DFT results

Compound, Symmetry, Theory, Result
CaYSi4, Immm, r2SCAN, plasma energy ħω_p 5.39 eV; rms electron group velocity at E_F 7.17 ×10⁵ m/s; ρ_0 × λ 13.2 ×10⁻¹⁶ Ω m²; min. plasma freq. 3.67 eV; maximum Drude plasma frequency 7.09 eV; ρ_0λ along the best axis 8.28 ×10⁻¹⁶ Ω m²
Rb2NiRh3F12, R-3m, r2SCAN+U, plasma energy ħω_p 0.73 eV; rms electron group velocity at E_F 1.02 ×10⁵ m/s; ρ_0 × λ 108 ×10⁻¹⁶ Ω m²; min. plasma freq. 0.01 eV; maximum Drude plasma frequency 0.90 eV; ρ_0λ along the best axis 71.7 ×10⁻¹⁶ Ω m²
Cu6FeGeS8, F-43m, r2SCAN, plasma energy ħω_p 2.30 eV; rms electron group velocity at E_F 2.88 ×10⁵ m/s; ρ_0 × λ 31.3 ×10⁻¹⁶ Ω m²; transport spin polarisation 96 %
Pd2Pt4Au, C2/m, r2SCAN, plasma energy ħω_p 4.80 eV; rms electron group velocity at E_F 2.99 ×10⁵ m/s; ρ_0 × λ 8.11 ×10⁻¹⁶ Ω m²; min. plasma freq. 4.20 eV; maximum Drude plasma frequency 5.21 eV; ρ_0λ along the best axis 7.22 ×10⁻¹⁶ Ω m²
ErGa2, P6/mmm, r2SCAN, plasma energy ħω_p 5.04 eV; rms electron group velocity at E_F 7.47 ×10⁵ m/s; ρ_0 × λ 15.0 ×10⁻¹⁶ Ω m²; min. plasma freq. 4.38 eV; maximum Drude plasma frequency 5.34 eV; ρ_0λ along the best axis 13.8 ×10⁻¹⁶ Ω m²
AlSb2O6, P321, r2SCAN, plasma energy ħω_p 2.21 eV; rms electron group velocity at E_F 3.58 ×10⁵ m/s; ρ_0 × λ 40.8 ×10⁻¹⁶ Ω m²; min. plasma freq. 1.72 eV; maximum Drude plasma frequency 2.96 eV; ρ_0λ along the best axis 24.0 ×10⁻¹⁶ Ω m²
TiNi5Zn2, I4/mmm, r2SCAN, plasma energy ħω_p 3.17 eV; rms electron group velocity at E_F 2.58 ×10⁵ m/s; ρ_0 × λ 14.0 ×10⁻¹⁶ Ω m²; min. plasma freq. 3.02 eV; maximum Drude plasma frequency 3.46 eV; ρ_0λ along the best axis 13.9 ×10⁻¹⁶ Ω m²
Ba3PtIn, C2/m, r2SCAN, plasma energy ħω_p 1.97 eV; rms electron group velocity at E_F 3.02 ×10⁵ m/s; ρ_0 × λ 43.2 ×10⁻¹⁶ Ω m²; min. plasma freq. 1.56 eV; maximum Drude plasma frequency 2.40 eV; ρ_0λ along the best axis 33.0 ×10⁻¹⁶ Ω m²
NbCoSi, P4/nmm, r2SCAN, plasma energy ħω_p 2.65 eV; rms electron group velocity at E_F 3.01 ×10⁵ m/s; ρ_0 × λ 22.3 ×10⁻¹⁶ Ω m²; min. plasma freq. 2.35 eV; maximum Drude plasma frequency 2.79 eV; ρ_0λ along the best axis 20.7 ×10⁻¹⁶ Ω m²
Ca3Pd2Zn7, R-3m, r2SCAN, plasma energy ħω_p 4.10 eV; rms electron group velocity at E_F 4.95 ×10⁵ m/s; ρ_0 × λ 16.4 ×10⁻¹⁶ Ω m²; min. plasma freq. 3.97 eV; maximum Drude plasma frequency 4.35 eV; ρ_0λ along the best axis 14.7 ×10⁻¹⁶ Ω m²
LaPd4Bi4, I4/m, r2SCAN+rVV10, plasma energy ħω_p 3.18 eV; rms electron group velocity at E_F 4.33 ×10⁵ m/s; ρ_0 × λ 23.3 ×10⁻¹⁶ Ω m²; min. plasma freq. 2.73 eV; maximum Drude plasma frequency 3.94 eV; ρ_0λ along the best axis 17.3 ×10⁻¹⁶ Ω m²
CuTi4S8, F-43m, r2SCAN, plasma energy ħω_p 2.04 eV; rms electron group velocity at E_F 2.61 ×10⁵ m/s; ρ_0 × λ 32.3 ×10⁻¹⁶ Ω m²
YMg11Pt, C2/m, r2SCAN, plasma energy ħω_p 4.56 eV; rms electron group velocity at E_F 6.06 ×10⁵ m/s; ρ_0 × λ 15.7 ×10⁻¹⁶ Ω m²; min. plasma freq. 4.46 eV; maximum Drude plasma frequency 4.75 eV; ρ_0λ along the best axis 15.1 ×10⁻¹⁶ Ω m²
Ca2PtCu3Ga4, P-4m2, r2SCAN, plasma energy ħω_p 5.56 eV; rms electron group velocity at E_F 7.13 ×10⁵ m/s; ρ_0 × λ 12.0 ×10⁻¹⁶ Ω m²; min. plasma freq. 3.36 eV; maximum Drude plasma frequency 6.38 eV; ρ_0λ along the best axis 9.16 ×10⁻¹⁶ Ω m²
La2AgSi3, Imm2, r2SCAN, plasma energy ħω_p 3.22 eV; rms electron group velocity at E_F 4.18 ×10⁵ m/s; ρ_0 × λ 22.2 ×10⁻¹⁶ Ω m²; min. plasma freq. 2.55 eV; maximum Drude plasma frequency 3.82 eV; ρ_0λ along the best axis 16.4 ×10⁻¹⁶ Ω m²
Zr2AlSi, P21/m, r2SCAN, plasma energy ħω_p 3.52 eV; rms electron group velocity at E_F 4.45 ×10⁵ m/s; ρ_0 × λ 18.2 ×10⁻¹⁶ Ω m²; min. plasma freq. 2.57 eV; maximum Drude plasma frequency 4.65 eV; ρ_0λ along the best axis 10.4 ×10⁻¹⁶ Ω m²
WRu3, I4/mmm, r2SCAN, plasma energy ħω_p 6.85 eV; rms electron group velocity at E_F 5.57 ×10⁵ m/s; ρ_0 × λ 6.34 ×10⁻¹⁶ Ω m²; min. plasma freq. 6.74 eV; maximum Drude plasma frequency 7.07 eV; ρ_0λ along the best axis 6.32 ×10⁻¹⁶ Ω m²
VMnFeIr, F-43m, r2SCAN, plasma energy ħω_p 2.82 eV; rms electron group velocity at E_F 3.26 ×10⁵ m/s; ρ_0 × λ 23.0 ×10⁻¹⁶ Ω m²; transport spin polarisation 56 %
SrIr2, P63/mmc, r2SCAN, plasma energy ħω_p 4.05 eV; rms electron group velocity at E_F 4.03 ×10⁵ m/s; ρ_0 × λ 12.9 ×10⁻¹⁶ Ω m²; min. plasma freq. 3.98 eV; maximum Drude plasma frequency 4.19 eV; ρ_0λ along the best axis 12.4 ×10⁻¹⁶ Ω m²
CaPd2Zn10, Fmmm, r2SCAN, plasma energy ħω_p 5.83 eV; rms electron group velocity at E_F 7.72 ×10⁵ m/s; ρ_0 × λ 12.1 ×10⁻¹⁶ Ω m²; min. plasma freq. 5.39 eV; maximum Drude plasma frequency 6.14 eV; ρ_0λ along the best axis 11.2 ×10⁻¹⁶ Ω m²
BaRh6B4, P6/mmm, r2SCAN, plasma energy ħω_p 4.42 eV; rms electron group velocity at E_F 6.70 ×10⁵ m/s; ρ_0 × λ 17.3 ×10⁻¹⁶ Ω m²; min. plasma freq. 3.50 eV; maximum Drude plasma frequency 5.84 eV; ρ_0λ along the best axis 10.6 ×10⁻¹⁶ Ω m²
RuZnP, Pnma, r2SCAN, plasma energy ħω_p 3.91 eV; rms electron group velocity at E_F 5.11 ×10⁵ m/s; ρ_0 × λ 17.1 ×10⁻¹⁶ Ω m²; min. plasma freq. 2.78 eV; maximum Drude plasma frequency 5.42 eV; ρ_0λ along the best axis 8.92 ×10⁻¹⁶ Ω m²
ScZr2Rh, Immm, r2SCAN, plasma energy ħω_p 4.17 eV; rms electron group velocity at E_F 4.09 ×10⁵ m/s; ρ_0 × λ 12.4 ×10⁻¹⁶ Ω m²; min. plasma freq. 3.36 eV; maximum Drude plasma frequency 5.14 eV; ρ_0λ along the best axis 8.58 ×10⁻¹⁶ Ω m²
Pd15AuBi4, P4/mmm, r2SCAN, plasma energy ħω_p 2.39 eV; rms electron group velocity at E_F 3.52 ×10⁵ m/s; ρ_0 × λ 33.6 ×10⁻¹⁶ Ω m²; min. plasma freq. 1.85 eV; maximum Drude plasma frequency 2.61 eV; ρ_0λ along the best axis 28.0 ×10⁻¹⁶ Ω m²